Simulation summary

With RS-DDH, we obtain for AlTaO4 [Cmmm] (on the lattice of GaTaO4) a calculated E_gap of 4.1 eV.
With r²SCAN, we obtain for La2Pd3AuZn4 [P-4m2] an ε2^inter(0.5 eV) of 81, an ε2^inter(0.75 eV) of 52, an ε2^inter(1 eV) of 37, an ε2^inter(1.25 eV) of 25, an ε2^inter(1.5 eV) of 15 and an ε2^inter(2 eV) of 14.
With r2SCAN with HSE06 band edges, we obtain for Cl on O's site in Na3SbO3 [I-43m] (in the growth that favours it most) a midgap formation energy of 2.16 eV.
With r2SCAN with HSE06 band edges, we obtain for N incorporated on the Sb sublattice (N_Sb) in YNiSb [F-43m] (in the growth that favours it most) a midgap formation energy of 4.67 eV.
Calculations on orthorhombic Ru2Si3 with r²SCAN yield a bulk modulus B of 217 GPa.
With r2SCAN+rVV10, we obtain for CsPa2S5 [Immm] a cell volume per atom of 26 Å³ per atom.
With r2SCAN+rVV10 shifted to the HSE06 gap, we obtain for Sr3GaSb3 [P21/c] a calculated absorption onset energy minus bandgap of 0.49 eV, a photon energy at which the direct absorption coefficient reaches 10 μm⁻¹ of 1.82 eV, an α at 589 nm (direct transitions only) of 18 per μm and an ideal solar cell efficiency η (thickness L = 0.5 μm, direct absorption) of 18.5 %.
With r²SCAN, we obtain for Li8CeO6 [R-3] a 5d orbital population per Ce atom (occupied states) of 1.6, a band center ε_5d − E_VBM of occupied Ce states of -2.21 eV, a 4f orbital population per Ce atom (occupied states) of 0.9, a band center ε_4f − E_VBM of occupied Ce states of -0.75 eV, a 2p orbital population per O atom (occupied states) of 5.2 and a band center ε_2p − E_VBM of occupied O states of -1.24 eV.
Calculations on AgMg2InS4 [I-42m] with r²SCAN yield a me* of 0.25 m_0.
With PBEsol, we obtain for Ti4Ru2CoCu [Amm2] an E_f of -0.5 eV/atom.
With r²SCAN, we obtain for Cu3TiTe2S2 [Cmm2] a 5p orbital population per Te atom (occupied states) of 4.4, an EF-referenced center of mass of the occupied Te 5p partial DOS of -2.56 eV, a 3p orbital population per S atom (occupied states) of 4.8 and an EF-referenced center of mass of the occupied S 3p partial DOS of -3.46 eV.
Calculations on HfPtZn [P-62m] with r²SCAN yield a plasma energy ħω_p of 3.97 eV, an rms Fermi velocity ⟨v_F²⟩^(1/2) of 4.57 ×10⁵ m/s, a bulk resistivity × electron mean free path of 15.3 ×10⁻¹⁶ Ω m², a minimum plasma frequency of 3.11 eV, a Drude plasma energy (maximum over directions) of 5.28 eV and a resistivity–mean free path product along the best axis of 9.67 ×10⁻¹⁶ Ω m².